Computed values

CaCo2O4 [Pnma] (temperature: 300, grain: 20, mass of: Co, mass: 27.0) was studied in Boltzmann equation in the hybrid HSE06, with Co's mass set to 27, where its mean lattice thermal conductivity in grains of 20 nm at 300 K by the Boltzmann equation in HSE06, with one element's mass changed equals 11.62 W/(m K).